Simulation summary

FeCrO3 in R3c
functional: DFT (r2SCAN)
cell volume V (hexagonal axes, Z = 6): 293.7 Å³
volume per atom: 9.790 Å³

GaHg₂CuSe₄ in I-4
functional: DFT (r2SCAN)
unit cell volume (16 atoms): 406.0 Å³
volume per atom: 25.38 Å³

Zn₄SSe₃ in Pm
functional: PET-MAD-S 1.6+D3(BJ) (machine-learned potential)
cell volume V: 172.7 Å³
number of formula units Z: 1

Ra₅Se₄S in Immm
functional: r2SCAN+rVV10
volume of the unit cell: 773.0 Å³
number of formula units Z: 2

SnVZr in P4/nmm
functional: DFT (r2SCAN)
cell volume: 117.2 Å³
number of formula units Z: 2
volume per atom: 19.53 Å³

Be3ZnS3Se in R3m
functional: PET-OMat-S (machine-learned potential)
unit cell volume (hexagonal axes): 398.2 Å³
number of formula units Z: 3

LiNi2O4 in P4122
functional: r2SCAN+U
unit cell volume: 258.4 Å³
number of formula units Z: 4

TlGa8Br8Cl7 in P1
functional: rev-vdW-DF2
unit cell volume (24 atoms): 731.0 Å³

Fe₆TiGe₆ in P6/mmm
functional: DFT (r2SCAN)
unit cell volume: 176.5 Å³
number of formula units Z: 1

CuAg₉ in C2/m
functional: PET-OMat-S (machine-learned potential)
unit cell volume: 345.4 Å³
number of atoms in the cell: 20

CrV₆Si in Pm-3
functional: DFT (r2SCAN)
unit cell volume: 103.3 Å³
number of atoms in the cell: 8
volume per atom: 12.91 Å³

MgRbAsBrCl₅ in P1
functional: DFT (LDA)
unit-cell volume: 257.3 Å³
number of atoms in the cell: 9
volume per atom: 28.59 Å³

3R-MoS₂ in R3m
functional: r2SCAN+D4
unit cell volume (hexagonal axes, 9 atoms): 163.1 Å³

AuKCsP in P2₁/m
functional: DFT (PBEsol)
unit-cell volume (8 atoms): 243.6 Å³

C₃₆H₂₂Br₃N₁₀ in P-1
functional: MACE-MPA-0+D3(BJ) (machine-learned potential)
cell volume: 890.7 Å³
number of atoms in the cell: 71

Zn₁₁Rb₈GeS₁₆ in C2
functional: DFT (r2SCAN)
cell volume V: 1762 Å³
number of formula units Z: 2

RbCN in Pmmn
functional: DFT (r2SCAN)
cell volume V: 157.8 Å³
number of formula units Z: 2
volume per atom: 26.30 Å³

Mn₆Si₂B in P-62m
functional: DFT (r2SCAN)
cell volume V: 107.7 Å³
number of formula units Z: 1
volume per atom: 11.97 Å³

Zn₃Mg₃SSe₅ in Cm
functional: DFT (r2SCAN)
cell volume V: 571.9 Å³
number of atoms in the cell: 24

La2In3Ge2 in C2/m
functional: DFT (r2SCAN)
cell volume V: 359.0 Å³
number of atoms in the cell: 14

CaPdN in P4/mmm
functional: DFT (PBEsol)
cell volume: 47.69 Å³
number of atoms in the cell: 3

ordered Cd₀.₇₅Hg₀.₂₅S₀.₅Te₀.₅ in R3m
functional: DFT (PBEsol)
unit cell volume (hexagonal axes): 703.6 Å³
number of atoms in the cell: 24

Cu
functional: DFT (r2SCAN)
volume of the unit cell (4 atoms): 46.29 Å³
volume per atom: 11.57 Å³

CoRh₃Ca₂ in R-3m
functional: DFT (PBEsol)
volume of the conventional unit cell (hexagonal axes): 298.6 Å³
number of formula units Z: 3